Within r²SCAN, Lu7Te [Cmcm] is found to have a Fermi-level density of states of 0.99 per eV per atom.
Within r²SCAN, Sr5Zn4Ga [P4/mmm] is found to have a Fermi-level density of states of 0.63 per eV per atom.
Within r²SCAN, Mn2Pd5Au [Pbam] is found to have a Fermi-level density of states of 0.62 per eV per atom.
Ba2ScZrSe6 [Fm-3m] was studied in r²SCAN+rVV10, where its Fermi-level density of states equals 0.36 per eV per atom.
Within r²SCAN, ZrMnP [P2_1/m] is found to have a Fermi-level density of states of 0.46 per eV per atom.
ThNi2P2 [Pnma] was studied in r²SCAN, where its Fermi-level density of states equals 0.48 per eV per atom.
LaRh2B2 [Fddd] was studied in r²SCAN, where its Fermi-level density of states equals 0.38 per eV per atom.
Ba2TiAs2 [Ibam] was studied in r²SCAN+rVV10, where its Fermi-level density of states equals 0.58 per eV per atom.
Within r²SCAN, La4Zn3Si5 [P-6m2] is found to have a Fermi-level density of states of 0.50 per eV per atom.
Sc2CuSi [P2_1/m] was studied in r²SCAN, where its Fermi-level density of states equals 0.61 per eV per atom.
Within r²SCAN, CdMnCrS4 [Imma] is found to have a Fermi-level density of states of 0.26 per eV per atom.
KCe3S6 [P2_1/m] was studied in r²SCAN+rVV10, where its Fermi-level density of states equals 1.04 per eV per atom.